Simulation summary

- tetragonal ordered Hg₀.₂₅Cd₀.₇₅Te (space group P4̄m2), Te on the Cd site, Wyckoff position 2f (0.5, 0.5, 0.25): r²SCAN+rVV10 with HSE06 band edges (remark: further charges may be stable) unpaired-spin count for q = +2 0.00, unpaired-spin count for q = +1 1, unpaired-spin count for q = 0 0.00, unpaired-spin count for q = -2 0.00
- burpalite (ZrCaNa₂Si₂O₇F₂), Ca-site La: r²SCAN with HSE06 band edges (remark: further charges may be stable) unpaired-spin count for q = +1 0.00, unpaired-spin count for q = 0 1
- monoclinic lithium metahafnate (space group C2/c), Hf-site Al: r²SCAN with HSE06 band edges unpaired-spin count for q = 0 1, unpaired-spin count for q = -1 0.00
- hexagonal tungsten(IV) sulfide (space group P6̄m2), W on the S site, 2h site at (1/3, 2/3, 0.08): r²SCAN+rVV10 with HSE06 band edges unpaired-spin count for q = +1 1, unpaired-spin count for q = 0 2
- delafossite AgRhO2 (space group R-3m), interstitial Ag: r²SCAN with HSE06 band edges unpaired-spin count for q = +1 0.00, unpaired-spin count for q = 0 1
- C18H6F6N2O4 (space group P21/c), H vacancy, site 4e at 0.23 0.73 0.07: r²SCAN+rVV10 with HSE06 band edges (remark: further charges may be stable) unpaired-spin count for q = 0 1
- cubic K₄GeSe₄ (space group P4̄3n), K-site Ba, atomic position 24i: 0.09, 0.35, 0.87: r²SCAN+rVV10 with HSE06 band edges unpaired-spin count for q = +1 0.00, unpaired-spin count for q = 0 1
- rhombohedral Ag₃NSeO₃ (space group R3c), N-site S: r²SCAN with HSE06 band edges unpaired-spin count for q = +1 0.00, unpaired-spin count for q = 0 1, unpaired-spin count for q = -1 0.00